formula; symmetry; case; method; remark; result
Sc4Mg5In; C2/m; -; DFT-r2SCAN; -; "field gradient Vzz (In) 9.47 ×10²¹ V/m²; field gradient's asymmetry (In) 0.27; quadrupole coupling size (In) 177 MHz; highest NQR line (In) 29.3 MHz"
LaGaOS2; Pbcm; at 600 K; DFT-r2SCAN; -; "lattice thermal conductivity within one 100 nm grain (a) 1.1 W/(m K); lattice thermal conductivity within one 100 nm grain (b) 1.2 W/(m K); lattice thermal conductivity within one 100 nm grain (c) 1.5 W/(m K)"
C16H24Cl4CuN2; C2; -; r2SCAN+rVV10; -; "gap slope with pressure -30.4 meV/GPa; theoretical gap slope with log volume 0.32 eV; theoretical least direct gap slope with log volume 1.38 eV; hydrostatic bulk modulus 10.5 GPa"
rock salt muriate of potash; Fm-3m; at 300 K; r2SCAN+rVV10; -; "frequency below which heat is carried in 100 nm grains (50%) 83 cm-1; frequency below which heat is carried in 100 nm grains (90%) 137 cm-1"
Ta3Ni2Pt3; Immm; -; DFT-r2SCAN; -; "permittivity at 633 nm (ε1) 4.2; permittivity at 633 nm (ε2) 29"
SrPd3Ag9; C2/m; -; DFT-r2SCAN; -; resistivity times mean free path along worst axis 16.0 ×10⁻¹⁶ Ω m²
Mg4SiS6; Cc; -; DFT-r2SCAN; -; "elastic constant (C11) 70.6 GPa; elastic constant (C12) 31.8 GPa; elastic constant (C13) 23.6 GPa; elastic constant (C22) 56.2 GPa; elastic constant (C23) 28.4 GPa; elastic constant (C33) 74.1 GPa"
Ta3Nb4Rh; P4/mmm; -; DFT-r2SCAN; -; "shear modulus 49.3 GPa; Young's modulus 137 GPa; Poisson ratio 0.39; density 12.1 g/cm³; hydrostatic bulk modulus 201 GPa; universal anisotropy index 0.10"
CrMnB3; Cmcm; -; r2SCAN, harmonic; -; "top of the phonon spectrum by r2SCAN 960 cm⁻¹; lowest phonon among the waves that double the cell (negative if imaginary) by r2SCAN 98 cm⁻¹; ratio of the lowest phonon gap's upper edge to its lower (1 if there is no gap) by r2SCAN 1.23; harmonic heat capacity per volume at 298 K by r2SCAN 3.345 MJ/(m³·K)"
K6MnF12; R-3; -; DFT-HSE06; -; theoretical gap of one spin 5.46 eV
ZnP2S6; C2/c; -; DFT-r2SCAN; -; theoretical band gap 2.33 eV
Ti5RuZn4; P4/mmm; -; DFT-r2SCAN; -; "shear modulus 64.6 GPa; Young's modulus 166 GPa; Poisson ratio 0.29; density 6.64 g/cm³; hydrostatic bulk modulus 124 GPa"
CdSc3Ag2; P4/mmm; -; OFR2; -; density of states within about 0.2 eV of the Fermi level 0.729 states/eV per atom
FrNaFe2Cl8; C2/m; -; r2SCAN+U+rVV10; -; mean spins with what they induce (Fe) 5 μB
Y2Co15Ni2; R-3m; -; DFT-r2SCAN; -; "plasma frequency 3.56 eV; rms Fermi velocity 2.71 ×10⁵ m/s; resistivity times mean free path 16.0 ×10⁻¹⁶ Ω m²; lowest plasma frequency 3.50 eV; highest plasma frequency 3.68 eV; resistivity times mean free path along best axis 14.8 ×10⁻¹⁶ Ω m²"
BeCu; Pm-3m; (110) surface, 3.8 Å film; DFT-PBEsol; doubtful; density of states within about 0.2 eV of the Fermi level 0.453 states/eV per atom